When DyTaN2 (Pnma) is calculated with r2SCAN, quasi-harmonic to first order, at constant pressure, with the electrons' part, if any, the heat capacity at constant pressure at 300 K by r2SCAN is 80.4 J/(mol K). We ran r²SCAN on CrGa4 (Im-3m) and found that its energy above hull is 0.0 meV/atom, its cohesive energy is 3.07 eV/atom, its states at Fermi level is 0.08 per eV per atom, its unenhanced Sommerfeld coefficient is 0.90 mJ/(mol K²) and its density is 6.26 g/cm³. We ran r²SCAN on SrMg9Al2 (I41/amd) and found that its energy above hull is 18 meV/atom, its cohesive energy is 2.09 eV/atom, its states at Fermi level is 0.48 per eV per atom, its unenhanced Sommerfeld coefficient is 13.7 mJ/(mol K²) and its density is 2.10 g/cm³. We ran r²SCAN on LaPdIn4 (Cmcm) and found that its energy above hull is 0.0 meV/atom, its cohesive energy is 3.57 eV/atom, its states at Fermi level is 0.32 per eV per atom, its unenhanced Sommerfeld coefficient is 4.56 mJ/(mol K²) and its density is 8.08 g/cm³. When Rb5PdAuO2 (P4/mmm) is calculated with r2SCAN+rVV10, the energy above hull is 57 meV/atom, the cohesive energy is 2.76 eV/atom, the states at Fermi level is 0.43 per eV per atom, the unenhanced Sommerfeld coefficient is 9.09 mJ/(mol K²), the density is 4.44 g/cm³ and the formation energy with spin-orbit coupling is -0.736 eV/atom. We ran r²SCAN on MgIrGe (P4/nmm) and found that its energy above hull is 60 meV/atom, its cohesive energy is 4.71 eV/atom, its states at Fermi level is 0.41 per eV per atom, its unenhanced Sommerfeld coefficient is 2.94 mJ/(mol K²), its density is 9.34 g/cm³ and its formation energy with spin-orbit coupling is -0.452 eV/atom. When InGa3P2Sb2 (P-4m2) is calculated with PBEsol, the lowest optical phonon at the zone centre (negative if imaginary) is 32.75 cm⁻¹, the mean linear thermal expansion coefficient at 300 K is 5.709 10⁻⁶/K, the mean Grüneisen parameter at 300 K is 0.691, the heat capacity at constant pressure at 300 K is 186.00 J/(mol K) and the entropy at 298.15 K is 277.04 J/(mol K). We ran PBEsol+DMFT on V3Mo2Ru (P4/mmm) and found that its electronic heat capacity coefficient γ is 11.940 mJ/(mol K²). We ran r²SCAN on Sc6ZnP2 (P-62m) and found that its energy above hull is 70 meV/atom, its cohesive energy is 4.42 eV/atom, its states at Fermi level is 0.46 per eV per atom, its unenhanced Sommerfeld coefficient is 9.63 mJ/(mol K²) and its density is 3.73 g/cm³. We ran r²SCAN on ordered LaSn0.5Si0.5 (Amm2) and found that its energy above hull is 38 meV/atom, its cohesive energy is 4.77 eV/atom, its states at Fermi level is 0.71 per eV per atom, its unenhanced Sommerfeld coefficient is 3.32 mJ/(mol K²), its density is 6.07 g/cm³ and its formation energy with spin-orbit coupling is -0.829 eV/atom. When Zr2CoNi (P21/m) is calculated with PBEsol+DMFT, the electronic heat capacity coefficient γ is 9.664 mJ/(mol K²). We ran r²SCAN on PbBrF (P4/nmm) and found that its vibrational entropy (50 K) is 26.7 J/(mol K), its vibrational entropy (100 K) is 59.7 J/(mol K), its vibrational entropy (200 K) is 104.1 J/(mol K), its vibrational entropy (298 K) is 132.6 J/(mol K), its vibrational entropy (600 K) is 183.9 J/(mol K) and its vibrational entropy (1000 K) is 222.0 J/(mol K). When Mg14CoCrO16 (P4/mmm) is calculated with r2SCAN+U, the energy above hull is 58 meV/atom, the states at Fermi level is 0.04 per eV per atom, the unenhanced Sommerfeld coefficient is 3.5 mJ/(mol K²) and the density is 3.92 g/cm³. When Co3Ag2Cu2 (Cm) is calculated with PBEsol+DMFT, the electronic heat capacity coefficient γ is 106.96 mJ/(mol K²). We ran r²SCAN on Sc5HfRu6 (Immm) and found that its energy above hull is 0.0 meV/atom, its cohesive energy is 5.99 eV/atom, its states at Fermi level is 0.63 per eV per atom, its unenhanced Sommerfeld coefficient is 17.9 mJ/(mol K²), its density is 8.54 g/cm³ and its formation energy with spin-orbit coupling is -0.630 eV/atom. We ran r²SCAN on SrLaNi2P2 (P-3m1) and found that its energy above hull is 16 meV/atom, its cohesive energy is 4.76 eV/atom, its states at Fermi level is 0.33 per eV per atom, its unenhanced Sommerfeld coefficient is 4.68 mJ/(mol K²) and its density is 5.76 g/cm³. When NbRh2Al3 (P4/mmm) is calculated with PBEsol+DMFT, the electronic heat capacity coefficient γ is 6.546 mJ/(mol K²). When Pd2Zn3In (P6/mmm) is calculated with r²SCAN, the energy above hull is 100 meV/atom, the cohesive energy is 2.87 eV/atom, the states at Fermi level is 0.36 per eV per atom, the unenhanced Sommerfeld coefficient is 5.10 mJ/(mol K²) and the density is 8.98 g/cm³. We ran r²SCAN on MgAg4Al2 (I4/mmm) and found that its energy above hull is 95 meV/atom, its cohesive energy is 2.93 eV/atom, its states at Fermi level is 0.24 per eV per atom, its unenhanced Sommerfeld coefficient is 3.92 mJ/(mol K²) and its density is 6.72 g/cm³. We ran PBEsol+DMFT on CsFe2P2 (I4/mmm) and found that its electronic heat capacity coefficient γ is 11.235 mJ/(mol K²). We ran PBEsol+DMFT on Ta4NiPt (I422) and found that its electronic heat capacity coefficient γ is 12.828 mJ/(mol K²). When Ca8MgZn2 (C2/m) is calculated with r²SCAN, the energy above hull is 42 meV/atom, the cohesive energy is 2.01 eV/atom, the states at Fermi level is 0.75 per eV per atom, the unenhanced Sommerfeld coefficient is 19.6 mJ/(mol K²) and the density is 2.07 g/cm³. When MoCu3S4 (Ima2) is calculated with PBEsol+DMFT, the electronic heat capacity coefficient γ is 9.112 mJ/(mol K²). When RuSn2 (I4/mcm) (under biaxial strain of -1% in the (110) plane) is calculated with PBEsol+DMFT, the electronic heat capacity coefficient γ is 5.337 mJ/(mol K²). We ran r²SCAN on MgFeSb (P4/nmm) and found that its energy above hull is 122 meV/atom, its cohesive energy is 3.14 eV/atom, its states at Fermi level is 0.10 per eV per atom, its unenhanced Sommerfeld coefficient is 0.69 mJ/(mol K²), its density is 5.76 g/cm³ and its formation energy with spin-orbit coupling is -0.164 eV/atom. When TaVMoFe (F-43m) is calculated with r²SCAN, the energy above hull is 131 meV/atom, the cohesive energy is 5.77 eV/atom, the states at Fermi level is 0.57 per eV per atom, the unenhanced Sommerfeld coefficient is 5.36 mJ/(mol K²), the density is 10.9 g/cm³ and the formation energy with spin-orbit coupling is -0.039 eV/atom. We ran r2SCAN, harmonic on TiC (P63/mmc) and found that its ratio of the lowest phonon gap's upper edge to its lower (1 if there is no gap) by r2SCAN is 1, its zero-point energy by r2SCAN is 77.6 meV per atom, its vibrational entropy at 298 K by r2SCAN is 27.4 J/(mol K) and its harmonic heat capacity per volume at 298 K by r2SCAN is 2.82 MJ/(m³·K). In experiments on TiC (Fm-3m), the standard entropy is 24.27 J/(mol K) (298 K). When MgCo2BiO6 (R3) (at 16 GPa) is calculated with PBEsol+DMFT, the electronic heat capacity coefficient γ is 11.52 mJ/(mol K²). We ran r2SCAN, harmonic, at constant volume on Ag2InBSe4 (I-4) and found that its harmonic heat capacity at 298 K by r2SCAN is 182.4 J/(mol K). We ran PBEsol+DMFT on Ti2CoAl2 (I4mm) and found that its electronic heat capacity coefficient γ is 11.360 mJ/(mol K²). We ran r²SCAN on YFe4Ni8 (I4/mmm) and found that its energy above hull is 79 meV/atom, its cohesive energy is 4.73 eV/atom, its states at Fermi level is 0.96 per eV per atom, its unenhanced Sommerfeld coefficient is 29.5 mJ/(mol K²) and its density is 8.05 g/cm³. When ZrTi5Ga3 (P63/mcm) is calculated with r²SCAN, the energy above hull is 36 meV/atom, the cohesive energy is 4.63 eV/atom, the states at Fermi level is 0.77 per eV per atom, the unenhanced Sommerfeld coefficient is 16.29 mJ/(mol K²) and the density is 5.94 g/cm³.